Calculated properties

Task: estimate the r²SCAN result for Cu4Au3Zn (space group Immm).
Answer: energy above hull 3 meV/atom, cohesive energy 3.51 eV/atom, states at Fermi level 0.28 per eV per atom, unenhanced Sommerfeld coefficient 5.28 mJ/(mol K²), density 13.44 g/cm³ and formation energy with spin-orbit coupling -0.106 eV/atom

Q: What does r2SCAN+U give for SrCrVO5 (space group C2/c, No. 15)?
A: The vibrational entropy (50 K) is 9.6 J/(mol K), the vibrational entropy (100 K) is 37.6 J/(mol K), the vibrational entropy (200 K) is 100.0 J/(mol K), the vibrational entropy (298 K) is 154.4 J/(mol K), the vibrational entropy (600 K) is 271.2 J/(mol K) and the vibrational entropy (1000 K) is 368.0 J/(mol K).

Task: estimate the r2SCAN+rVV10, harmonic result for BiClF2 (space group P2_1/m, No. 11).
Answer: ratio of the lowest phonon gap's upper edge to its lower (1 if there is no gap) by r2SCAN 1, zero-point energy by r2SCAN 35.9 meV per atom and vibrational entropy at 298 K by r2SCAN 128.4 J/(mol K)

Q: What does r²SCAN give for NiCu3 (space group Pm-3m, No. 221)?
A: The isochoric heat capacity (50 K) is 19.2 J/(mol K), the isochoric heat capacity (100 K) is 57.6 J/(mol K), the isochoric heat capacity (200 K) is 85.6 J/(mol K), the isochoric heat capacity (298 K) is 92.8 J/(mol K), the isochoric heat capacity (600 K) is 98.0 J/(mol K) and the isochoric heat capacity (1000 K) is 99.2 J/(mol K).

Q: What does PBEsol+DMFT give for Rh4Co (11-20) (space group R-3m, No. 166) (film thickness 4.0 Å)?
A: The electronic heat capacity coefficient γ is 59.80 mJ/(mol K²).

Task: estimate the r2SCAN, harmonic result for CaNiBN (space group P4/nmm, No. 129).
Answer: vibrational entropy at 298 K by r2SCAN 73.2 J/(mol K), highest phonon at Γ without the LO shift by r2SCAN 1272 cm⁻¹, most imaginary phonon (negative, or 0 if there is none) by r2SCAN 0 cm⁻¹, lowest optical phonon at Γ (negative if imaginary) by r2SCAN 145 cm⁻¹, mean phonon frequency by r2SCAN 376 cm⁻¹ and zero-point energy by r2SCAN 70.0 meV per atom

Task: estimate the r²SCAN result for Cr6AlGe (space group Pm-3, No. 200).
Answer: energy above hull 99 meV/atom, cohesive energy 3.52 eV/atom, states at Fermi level 0.43 per eV per atom, unenhanced Sommerfeld coefficient 8.00 mJ/(mol K²) and density 6.52 g/cm³

Q: What does PBEsol+DMFT give for ScCr2Si2 (space group I4/mmm, No. 139) (remark: not the ground state)?
A: The electronic heat capacity coefficient γ is 26.510 mJ/(mol K²).

Q: What does r2SCAN+rVV10 give for a-Hf0.74Si0.18Mg0.08O1.92 (remark: a learned potential made the glass)?
A: The vibrational entropy at 300 K is 2.30 k_B per atom and the zero-point energy is 74.5 meV/atom.

Q: What does r²SCAN give for monoclinic GaAlO3 (space group C2/m)?
A: The vibrational entropy (50 K) is 2.0 J/(mol K), the vibrational entropy (100 K) is 11.5 J/(mol K), the vibrational entropy (200 K) is 40.0 J/(mol K), the vibrational entropy (298 K) is 69.5 J/(mol K), the vibrational entropy (600 K) is 139.5 J/(mol K) and the vibrational entropy (1000 K) is 199.0 J/(mol K).

Task: estimate the r²SCAN result for TiNi5Zn2 (space group I4/mmm).
Answer: energy above hull 32 meV/atom, cohesive energy 4.19 eV/atom, states at Fermi level 0.65 per eV per atom, unenhanced Sommerfeld coefficient 12.24 mJ/(mol K²) and density 8.52 g/cm³

Task: estimate the r2SCAN+rVV10 result for CaTeSe2 (space group P4/mmm, No. 123).
Answer: energy above hull 99 meV/atom, cohesive energy 3.61 eV/atom, states at Fermi level 0.27 per eV per atom, unenhanced Sommerfeld coefficient 2.56 mJ/(mol K²), density 5.07 g/cm³ and formation energy with spin-orbit coupling -1.078 eV/atom

Task: estimate the r2SCAN, quasi-harmonic to first order, at constant pressure, with the electrons' part, if any result for Zr3Si (space group P4_2/n, No. 86).
Answer: heat capacity at constant pressure at 300 K by r2SCAN 96.0 J/(mol K)

Q: What does r²SCAN give for CaRh3P2 (space group C2/m)?
A: The energy above hull is 42 meV/atom, the cohesive energy is 5.20 eV/atom, the states at Fermi level is 0.34 per eV per atom, the unenhanced Sommerfeld coefficient is 4.74 mJ/(mol K²) and the density is 7.37 g/cm³.

Experiment gives PdBe12 (I4/mmm) a density of 3.18 g/cm³.
Task: estimate the r²SCAN result for PdBe12 (space group I4/mmm).
Answer: energy above hull 88 meV/atom, cohesive energy 3.88 eV/atom, states at Fermi level 0.13 per eV per atom, unenhanced Sommerfeld coefficient 4.0 mJ/(mol K²) and density 3.24 g/cm³

Q: What does r²SCAN give for HfRhSn (space group F-43m)?
A: The energy above hull is 24 meV/atom, the cohesive energy is 5.77 eV/atom, the states at Fermi level is 1.19 per eV per atom, the unenhanced Sommerfeld coefficient is 8.43 mJ/(mol K²), the density is 10.62 g/cm³ and the formation energy with spin-orbit coupling is -0.749 eV/atom.